thortveitite-type In$_{2}$Si$_{2}$O$_{7}$(110)/cubic SrTiO$_{3}$(100) heterointerface by r²SCAN+rVV10 with HSE06 band edges -> barrier height for holes going from In$_{2}$Si$_{2}$O$_{7}$ to SrTiO$_{3}$ -1.42 eV, barrier height for electrons going from SrTiO$_{3}$ to In$_{2}$Si$_{2}$O$_{7}$ 0.0257 eV
Fm-3m SrF2(110) on Pnma CsPbBr3(010) by r²SCAN+rVV10 with HSE06 band edges -> barrier height for holes going from SrF$_{2}$ to CsPbBr$_{3}$ -4.38 eV, barrier height for electrons going from CsPbBr$_{3}$ to SrF$_{2}$ 3.02 eV
tetragonal BaTiO$_{3}$(100)/rhombohedral YOF(0001) heterointerface by r²SCAN+rVV10 with HSE06 band edges -> barrier height for holes going from BaTiO$_{3}$ to YOF 0.369 eV, barrier height for electrons going from YOF to BaTiO$_{3}$ -3.01 eV
cubic CdSe(100)/tetragonal AgIn$_{5}$Se$_{8}$(001) heterointerface by r²SCAN+rVV10 with HSE06 band edges -> barrier height for holes going from CdSe to AgIn$_{5}$Se$_{8}$ 1.08 eV, barrier height for electrons going from AgIn$_{5}$Se$_{8}$ to CdSe 1.29 eV
cubic SrTiO$_{3}$(100)/orthorhombic Au$_{2}$O$_{3}$(010) heterointerface, fit 3 by r²SCAN+rVV10 with HSE06 band edges -> barrier height for holes going from SrTiO$_{3}$ to Au$_{2}$O$_{3}$ -0.321 eV, barrier height for electrons going from Au$_{2}$O$_{3}$ to SrTiO$_{3}$ 0.514 eV
trigonal ThCu$_{2}$P$_{2}$(0001)/cubic YN(100) heterointerface by r²SCAN+rVV10 with HSE06 band edges -> barrier height for holes going from ThCu$_{2}$P$_{2}$ to YN 0.44 eV, barrier height for electrons going from YN to ThCu$_{2}$P$_{2}$ -0.28 eV
tetragonal Ga$_{2}$AsP(100) [zincblende (110)]/cubic AlP(110) heterointerface by r²SCAN+rVV10 with HSE06 band edges (remark: not checked against measurements) -> barrier height for holes going from Ga$_{2}$AsP to AlP 1.05 eV, barrier height for electrons going from AlP to Ga$_{2}$AsP 0.55 eV
cubic SrCl$_{2}$(110)/wurtz-stannite AgCd$_{2}$GaS$_{4}$(100) heterointerface by r²SCAN+rVV10 with HSE06 band edges -> barrier height for holes going from SrCl$_{2}$ to AgCd$_{2}$GaS$_{4}$ -1.77 eV, barrier height for electrons going from AgCd$_{2}$GaS$_{4}$ to SrCl$_{2}$ 2.65 eV
C2/m As2Te3(100) on P63mc ZnO(10-10) by r²SCAN+rVV10 with HSE06 band edges -> barrier height for holes going from As$_{2}$Te$_{3}$ to ZnO 1.50 eV, barrier height for electrons going from ZnO to As$_{2}$Te$_{3}$ -0.36 eV
rhombohedral YOF(0001)/monoclinic Y$_{2}$GeO$_{5}$(20$\bar{1}$) heterointerface by r²SCAN+rVV10 with HSE06 band edges -> barrier height for holes going from YOF to Y$_{2}$GeO$_{5}$ -0.52 eV, barrier height for electrons going from Y$_{2}$GeO$_{5}$ to YOF 0.28 eV
cubic GaAs(110)/rhombohedral KDyS$_{2}$(10$\bar{1}$4) heterointerface by r²SCAN+rVV10 with HSE06 band edges (remark: 4f levels left out) -> barrier height for holes going from GaAs to KDyS$_{2}$ 1.51 eV, barrier height for electrons going from KDyS$_{2}$ to GaAs -0.34 eV
orthorhombic Ba$_{3}$P$_{4}$(110)/B1 KF(100) heterointerface by r²SCAN+rVV10 with HSE06 band edges -> barrier height for holes going from Ba$_{3}$P$_{4}$ to KF 5.46 eV, barrier height for electrons going from KF to Ba$_{3}$P$_{4}$ -1.87 eV
rhombohedral Al$_{2}$O$_{3}$(11$\bar{2}$3)/rhombohedral RbDyO$_{2}$(10$\bar{1}$4) heterointerface by r²SCAN+rVV10 with HSE06 band edges (remark: 4f levels left out) -> barrier height for holes going from Al$_{2}$O$_{3}$ to RbDyO$_{2}$ -0.542 eV, barrier height for electrons going from RbDyO$_{2}$ to Al$_{2}$O$_{3}$ 2.62 eV
trigonal SrMg$_{2}$N$_{2}$(0001)/t-ZrO$_{2}$(101) heterointerface by r²SCAN+rVV10 with HSE06 band edges -> barrier height for holes going from SrMg$_{2}$N$_{2}$ to ZrO$_{2}$ 1.45 eV, barrier height for electrons going from ZrO$_{2}$ to SrMg$_{2}$N$_{2}$ -1.30 eV
tetragonal InGaAs$_{2}$(100) [zincblende (110)]/tetragonal InGaP$_{2}$(100) [zincblende (110)] heterointerface by r²SCAN+rVV10 (remark: not checked against measurements) -> barrier height for holes going from InGaAs$_{2}$ to InGaP$_{2}$ 0.48 eV, barrier height for electrons going from InGaP$_{2}$ to InGaAs$_{2}$ -0.67 eV
cubic BaF$_{2}$(111)/B1 MgO(100) heterointerface, fit 2 by r²SCAN+rVV10 with HSE06 band edges -> barrier height for holes going from BaF$_{2}$ to MgO -3.52 eV, barrier height for electrons going from MgO to BaF$_{2}$ -1.37 eV
C2/c SrAl4O7(110) on Fm-3m MgSe(100) by r²SCAN+rVV10 with HSE06 band edges -> barrier height for holes going from SrAl$_{4}$O$_{7}$ to MgSe -2.39 eV, barrier height for electrons going from MgSe to SrAl$_{4}$O$_{7}$ 0.667 eV
orthorhombic TlF(100)/cubic Si(110) heterointerface by r²SCAN+rVV10 with HSE06 band edges -> barrier height for holes going from TlF to Si -1.57 eV, barrier height for electrons going from Si to TlF 0.814 eV
rhombohedral InSe(0001)/trigonal SrGeTeO$_{6}$(11$\bar{2}$0) heterointerface, fit 2 by r²SCAN+rVV10 with HSE06 band edges -> barrier height for holes going from InSe to SrGeTeO$_{6}$ 3.08 eV, barrier height for electrons going from SrGeTeO$_{6}$ to InSe -1.04 eV
R3c LiNbO3(11-20) on P42/mnm GeO2(100) by r²SCAN+rVV10 with HSE06 band edges -> barrier height for holes going from LiNbO$_{3}$ to GeO$_{2}$ -0.861 eV, barrier height for electrons going from GeO$_{2}$ to LiNbO$_{3}$ 0.425 eV
Fd-3m MgSc2S4(100) on Pnma Ca2Ge(001), fit 2 by r²SCAN+rVV10 with HSE06 band edges -> barrier height for holes going from MgSc$_{2}$S$_{4}$ to Ca$_{2}$Ge -2.39 eV, barrier height for electrons going from Ca$_{2}$Ge to MgSc$_{2}$S$_{4}$ -0.477 eV
C2/c Ta2O5(100) on I-42d CaGeN2(100) by r²SCAN+rVV10 with HSE06 band edges -> barrier height for holes going from Ta$_{2}$O$_{5}$ to CaGeN$_{2}$ -1.61 eV, barrier height for electrons going from CaGeN$_{2}$ to Ta$_{2}$O$_{5}$ -0.94 eV
Fd-3m MgAl2O4(110) on P-4m2 Ga2AsP(100) [zincblende (110)] by r²SCAN+rVV10 with HSE06 band edges -> barrier height for holes going from MgAl$_{2}$O$_{4}$ to Ga$_{2}$AsP -3.87 eV, barrier height for electrons going from Ga$_{2}$AsP to MgAl$_{2}$O$_{4}$ 1.64 eV
monoclinic Ag$_{2}$SiS$_{3}$(10$\bar{1}$)/trigonal BaMg$_{2}$As$_{2}$(0001) heterointerface by r²SCAN+rVV10 with HSE06 band edges -> barrier height for holes going from Ag$_{2}$SiS$_{3}$ to BaMg$_{2}$As$_{2}$ -1.93 eV, barrier height for electrons going from BaMg$_{2}$As$_{2}$ to Ag$_{2}$SiS$_{3}$ -0.998 eV